compound & space group & case & method & remark & result \\
\hline
Ca2MnO4 & I4/mmm & gap: own, wavelength: 248, period: 100, width: 30, height: 150 & r2SCAN with the gap of VASP's r2SCAN, with independent particles & - & film's refractive index n at 248 nm 2.01; film's extinction coefficient k at 248 nm 0.68 \\
La$_{2}$OS$_{2}$ & Ibam & neutral native La interstitial, 30 atoms per supercell, pure elements as reference & PBEsol+D3 & doubtful: it includes the strain energy of another functional's geometry & formation energy 1.89 eV \\
Lu4Ti2MgZnN2 & I4/mmm & - & r2SCAN & - & lowest optical phonon at the zone centre (negative if imaginary) -35.63 cm⁻¹ \\
CdGeN2 & I-42d & Cd vacancy & r2SCAN with HSE06 band edges & - & transition level above valence band (-1/-2) 1.21 eV; transition level below conduction band (-1/-2) 0.81 eV \\
Ti6AuZn & Pm-3 & - & r2SCAN & - & formation energy -0.25 eV per atom \\
AlCuSe$_{4}$Sn & I$\bar{4}$ & N on the Se site & r2SCAN+rVV10 with HSE06 band edges & further charges may be stable & zero phonon line (electron capture at charge 0) 1.01 eV; relaxation energy (electron capture at charge 0) 0.18 eV; mean phonon energy (electron capture at charge 0) 43 meV; lower bound on the Huang Rhys factor (electron capture at charge 0) 4.3; classical barrier to nonradiative capture (electron capture at charge 0) 0.94 eV; emission peak if radiative (electron capture at charge 0) 0.83 eV \\
BaPd4Sn2 & I4/mcm & - & r2SCAN & - & wavelength (dip in reflectance) 430 nm; reflectance (dip in reflectance) 35 % \\
Si$_{2}$Te & - & neutral Si monovacancy (next to 2 Si and 2 Te) in a sheet, supercell of 24 atoms & vdW-DF3-opt2 & doubtful & work function 4.30 eV \\
TlYBi2O6 & R3 & - & r2SCAN & - & mean Bader charge (Tl) 1.59 e; mean Bader charge (Y) 2.22 e; mean Bader charge (Bi) 1.89 e; mean Bader charge (O) -1.27 e \\
HLuOSe & P2$_{1}$/m & (010)-oriented surface, 3.9 Å slab & AM05 & - & surface ionization energy 4.66 eV \\
PdGeS3 & C2/m & at 600 K & r2SCAN+rVV10 & - & frequency below which heat is carried in 100 nm grains (50%) 79 cm-1; frequency below which heat is carried in 100 nm grains (90%) 154 cm-1 \\
BrCN & R3m & - & r2SCAN+rVV10 & - & hole mass (harmonic mean over directions) 1.551 m_e \\
alpha-silicon nitride & - & Mn on the Si site, Wyckoff 6c, x = 0.08, y = 0.51, z = 0 & HSE06 & further charges may be stable & emission width at 300 K (hole capture at charge -2) 0.69 eV \\
AgTaO3 & R-3c & interstitial Ag & DD-RSH-CAM & - & transition level above valence band (+3/+2) 1.51 eV; transition level below conduction band (+3/+2) 2.73 eV; transition level above valence band (+2/+1) 1.91 eV; transition level below conduction band (+2/+1) 2.33 eV \\
CdGeO$_{4}$SnZn & Pm & +1.5% [010]/[001] shear strain & r2SCAN & - & mean distance to the nearest neighbour 2.001 Å; shortest distance from Ge to its first shell of neighbours 1.937 Å; longest distance from Ge to its first shell of neighbours 2.567 Å \\
Mg$_{4}$SSe$_{2}$Te & P$\bar{4}$m2 & - & HSE06 & - & calculated least direct gap 3.01 eV \\
Bi$_{2}$FePdZr$_{2}$ & I$\bar{4}$2d & electrons as charge carriers & r2SCAN+SOC & The undoped crystal's own electrons and holes change the coefficient by 10 μV/K or more up to 10¹⁸ per cm³ at 600 K and up to 10¹⁹ at 900 K, and the second set's often at heavier doping and lower temperature too. Those values hang on the gap, and on giving electrons and holes the same relaxation time. HSE06 gives these bands a gap of 1.00 eV & highest power factor over relaxation time (with a coefficient of at least 100 microvolt per K, 300 K) 7.3 ×10¹⁰ W/(m K² s) \\
CoPrSb$_{2}$ & P4/nmm & (001)-oriented surface, 2 Sb termination above Pr and, on the other side, Pr termination above Sb & r2SCAN & - & mean surface energy 0.86 J/m²; mean tensile surface stress averaged over directions 0.2 N/m \\
BaHgLi$_{5}$Sb$_{4}$Y & P3m1 & - & r2SCANh & - & volume 24.2 Å³ per atom \\
farringtonite (magnesium phosphate) & - & calculated at 300 K & r2SCAN & - & lattice thermal conductivity within one 100 nm grain (a) 7.2 W/(m K); lattice thermal conductivity within one 100 nm grain (b) 4.1 W/(m K); lattice thermal conductivity within one 100 nm grain (c) 6.2 W/(m K) \\
NiPd & R$\bar{3}$m & - & PBEsol+DMFT & - & largest lasting moment of a d shell in the paramagnet 0.625 μB; largest instantaneous moment of a d shell 1.069 μB; mass enhancement of the quasiparticles 2.861 \\
AsBa$_{4}$Pd & P2/m & - & r2SCAN+rVV10 & - & cohesive energy 3.44 eV/atom; density 4.13 g/cm³ \\
BaHfOS$_{2}$ & P4/mmm & - & r2SCAN+SOC & - & r2SCAN gap with the coupling 1.51 eV \\
Ca$_{3}$P$_{4}$Zn$_{2}$ & C2/m & - & r2SCAN & - & lowest optical phonon at the zone centre (negative if imaginary) 105.1 cm⁻¹ \\
InLa$_{2}$O$_{6}$Y & P2$_{1}$/c & - & r2SCAN & - & formation energy -3.27 eV per atom \\
Er$_{2}$GaNi$_{2}$ & Immm & - & r2SCAN & - & elastic constant (C11) 178 GPa; elastic constant (C12) 77.0 GPa; elastic constant (C13) 83.1 GPa; elastic constant (C22) 174 GPa; elastic constant (C23) 64.6 GPa; elastic constant (C33) 149 GPa \\
Ag$_{3}$F$_{7}$Mg & C2/m & - & r2SCAN & - & elastic constant (C46) 1.0 GPa \\
α-Al2O3 & R-3c & F on O's site next to interstitial O & r2SCAN & the host may rearrange around F_O–O_i(+1) & binding energy (positive if they attract) (F_O(+1) + O_i(0) → F_O–O_i(+1)) 0.39 eV \\
Na$_{2}$NbO$_{4}$Tl & I$\bar{4}$2m & - & DD-RSH-CAM & - & calculated band gap 5.78 eV \\
GaAs–Al$_{0.6875}$Ga$_{0.3125}$As$_{0.9375}$P$_{0.0625}$ heterointerface, strained to GaAs (001) & - & - & HSE06+SOC & - & electron barrier from the first layer into the second 0.228 eV; hole barrier from the first layer into the second 0.425 eV; calculated first layer's gap 1.304 eV; calculated second layer's gap 1.957 eV \\
cubic yttrium oxide & Ia$\bar{3}$ & Pt in an interstitial position & r2SCAN with HSE06 band edges & further charges may be stable & transition level above valence band (+4/+3) 1.40 eV; transition level below conduction band (+4/+3) 4.25 eV; transition level above valence band (+3/+2) 1.57 eV; transition level below conduction band (+3/+2) 4.08 eV; transition level above valence band (+2/0) 2.38 eV; transition level below conduction band (+2/0) 3.28 eV \\
C$_{17}$H$_{12}$O$_{5}$ & P2$_{1}$ & - & r2SCAN+SOC & - & valence spin splitting 0.00 meV; conduction spin splitting 0.00 meV \\